## MnP-type MoAs (Pnma), +0.75% uniaxial strain along [010]
r2SCAN results
longest As–neighbour distance in the first coordination sphere: 2.982 Å
strain averaged over the two transverse directions: -0.199 %

## orthorhombic PPtRh (Pcca)
r2SCAN results
average volume of rhodium atoms by Bader partitioning: 15.1 Å³
average volume of platinum atoms by Bader partitioning: 17.4 Å³
average volume of phosphorus atoms by Bader partitioning: 11.5 Å³

## Pd4Te3Se2 (C2/m)
r2SCAN results
intensity reflection coefficient at 450 nm: 63 %
intensity reflection coefficient at 550 nm: 71 %
intensity reflection coefficient at 633 nm: 74 %
intensity reflection coefficient at 650 nm: 75 %

## orthorhombic AgS3Ta (Cmcm), silver self-interstitial (Ag_i), optimal growth conditions for forming the defect
r2SCAN with HSE06 band edges results
energy of formation for net charge +1 with the electron chemical potential at the VBM: 0.57 eV
energy of formation for net charge 0 with the electron chemical potential at the VBM: 0.93 eV

## Sc3AsS2Se4 (Cm), +0.75% uniaxial strain along [010]
HSE06+D3(BJ) results
frequency of the lowest Γ-point optical mode (negative values denote imaginary frequencies): 70.86 cm⁻¹

## rhombohedral Mo6Nb (R-3m)
r2SCAN results
nearest-neighbour Mo–Mo distance: 2.70 Å
shortest Nb–Mo bond length: 2.75 Å

## cubic AsGa4P3 (P-43m)
r2SCAN results
G-modulus: 55.2 GPa
elastic modulus (E): 136 GPa
transverse contraction ratio: 0.23
D_calc: 4.45 g cm⁻³
bulk modulus −V(∂P/∂V): 83.6 GPa
elastic anisotropy (universal index): 0.42

## Pt5GaP (P4/mmm), Ga 2p core level, reference: gallium, in space group 64
r2SCAN results
core-electron binding energy (CEBE) measured from the Fermi level: 1117.18 eV
core-level binding energy shift: 0.78 eV
initial-state core-level shift: 0.26 eV
screening correction to the initial-state core-level shift: 0.52 eV

## monoclinic neodymium tantalate (C2/c)
r2SCAN results
G-modulus: 67.7 GPa
elastic modulus (E): 176 GPa
transverse contraction ratio: 0.30
D_calc: 8.11 g cm⁻³
bulk modulus −V(∂P/∂V): 145 GPa
elastic anisotropy (universal index): 0.40

## monoclinic IGZO (P2/m), tungsten–tin complex (WIn–SnGa), ordered arrangement of the alloy atoms
HSE06 results
remark: Sn_Ga–W_In(+4) can rearrange into a lower defect; Sn_Ga–W_In(+4) may not be converged; W_In(+3) may not be converged
binding energy E_b (positive = bound) for (Sn_Ga–W_In)⁴⁺ from Sn_Ga⁺ + W_In³⁺: -0.76 eV

## tetragonal Cu2LaSn2 (I4/mmm)
r2SCAN results
average volume of lanthanum atoms by Bader partitioning: 23.9 Å³
average volume of copper atoms by Bader partitioning: 16.7 Å³
average volume of tin atoms by Bader partitioning: 25.6 Å³

## orthorhombic BiNaS4Sr2 (Imma)
r2SCAN+SOC results
valence-band spin-splitting energy: 0.00 meV
linear-in-k valence-band spin-splitting parameter: 0.00 eV Å
CB spin splitting: 0.00 meV
spin-splitting coefficient α_CB: 0.00 eV Å